Task: estimate the r2SCAN+U result for Co2Fe3P6TeO24 (P1).
Answer: hole effective mass at 15° from [1−10] 6.9 m_0, hole effective mass at 15° from [10−1] 7.1 m_0 and hole effective mass at 2° from [111] 10 m_0

Q: What does r2SCAN+rVV10 give for In5CuTe8 (P-42m, No. 111)?
A: The Cu root mean square displacement (1D RMSD) at 298 K is 0.156 angstrom, the In root mean square displacement (1D RMSD) at 298 K is 0.129 angstrom and the Te root mean square displacement (1D RMSD) at 298 K is 0.127 angstrom.

Q: What does r²SCAN give for hafnium oxide (C2/m, No. 12)?
A: The m_h at 13° to the (100) plane normal is 1.3 m_0, the m_h* along b is 2.3 m_0 and the m_h at 13° to [001] is 7.5 m_0.

Task: estimate the HSE result for PbCeWO6 (P-31c).
Answer: calculated electronic band gap 2.63 eV

Q: What does r²SCAN give for CrPd6Ga (P4/mmm)?
A: The average Bader volume per Cr atom is 10.7 Å^3, the average Bader volume per Pd atom is 15.8 Å^3 and the average Bader volume per Ga atom is 11.9 Å^3.

Task: estimate the r²SCAN result for Ti6SiTe2 (P-62m, No. 189).
Answer: real permittivity ε′ at 633 nm -3.2 and absorptive part ε_2 of the complex permittivity for 633 nm light 22

Q: What does r2SCAN+rVV10 give for Lu2Te5O13 (P-1, No. 2)?
A: The effective mass of electrons is 1.20 m_0.

Q: What does r2SCAN+rVV10 shifted to the HSE06 gap give for MgCaBr4 (P2/m, No. 10)?
A: The refractive index (589 nm, nearly ⊥ ab plane) is 1.82, the index of refraction along b at a wavelength of 589 nm is 1.85 and the refractive index at 589 nm in a direction 6° from the a axis is 1.85.

Q: What does r²SCAN give for NpCoTlS3 (Cmcm, No. 63)?
A: The mean atomic volume is 24.0 A^3/atom.

Q: What does r2SCAN+rVV10 give for SnTiS2 (P3m1, No. 156)?
A: The bandwidth of hyperbolic dispersion is 0.00 eV and the ⟨ε_2^inter⟩ (800–2500 nm) is 20.

Q: What does rev-vdW-DF2 give for InPdPtSc (F-43m, No. 216)?
A: The softest optical mode frequency at q = 0 (negative if unstable) is 83.81 1/cm.

Task: estimate the LDA result for Al3Cu2IrHf3 (P-62m, No. 189) (under an applied pressure of 12 GPa).
Answer: density of states within about 0.2 eV of the Fermi energy 0.687 states/eV per atom

Task: estimate the r²SCAN result for a chemically disordered alloy of GaxFe1−xAs (x = 0.625) (F-43m, No. 216).
Answer: average Ga–As nearest-neighbor distance 2.45 angstrom and average Fe–As nearest-neighbor distance 2.42 angstrom

Q: What does SCAN give for PbSiGe4 (Cc)?
A: The density of states within about 0.4 eV of the Fermi energy is 0.052 states/eV per atom.

Q: What does r2SCAN+rVV10 give for a Mg2Sn (111) [Fm-3m]/Y2SiO5 (11-1) [C2/c] stack?
A: The separation work is 1.16 J m⁻², the shortest film–substrate distance is 1.97 angstrom and the potential step due to the interface dipole is 1.35 eV.

Task: estimate the r2SCAN+U result for FeLa2CaO6 (C2/m, No. 12).
Answer: La 5d orbital occupancy per atom 1.2, centroid of the occupied La 5d PDOS (E_VBM = 0) -2.62 eV, La 4f orbital occupancy per atom 0.2, centroid of the occupied La 4f PDOS (E_VBM = 0) -1.80 eV, Fe 3d orbital occupancy per atom 5.6 and centroid of the occupied Fe 3d PDOS (E_VBM = 0) -5.68 eV

Q: What does r²SCAN give for Sn3Cd4SeTe6 (C2/m)?
A: The average distance from the Cd site to its 6 nearest neighbors is 3.062 angstrom.

Task: estimate the r²SCAN result for LaFe2Al5 (Immm).
Answer: calculated electronic band gap 0.00 eV

Q: What does HSE give for MgCd3SeTe3 (Amm2)?
A: The calculated electronic band gap is 1.56 eV.

Task: estimate the r²SCAN result for the neutral Fe vacancy in Fe4ScP2 (P4_2/mnm, No. 136) (μ_Fe at the Fe-rich limit).
Answer: formation energy without structural relaxation 1.30 eV and net magnetic moment change Δμ -2.3 μ_B

Task: estimate the r²SCAN result for YNbNi10 (Pmmm).
Answer: Y 4d orbital occupancy per atom 2.3, Y 4d-band center vs. E_F (occupied states) -2.82 eV, Nb 4d orbital occupancy per atom 4.2, Nb 4d-band center vs. E_F (occupied states) -2.93 eV, Ni 3d orbital occupancy per atom 8.8 and Ni 3d-band center vs. E_F (occupied states) -2.17 eV

Q: What does r2SCAN+D3(BJ)-ATM give for tungsten mononitride (Cmcm, No. 63)?
A: The density of states within about 0.4 eV of the Fermi energy is 0.300 states/eV per atom.

Task: estimate the r²SCAN result for K3Nb3O12B2 (P-62m, No. 189).
Answer: average Bader volume per K atom 18.0 Å^3, average Bader volume per Nb atom 8.9 Å^3, average Bader volume per B atom 1.8 Å^3 and average Bader volume per O atom 14.9 Å^3

Task: estimate the HSE result for RhAlF6 (R-3, No. 148).
Answer: calculated electronic band gap 4.38 eV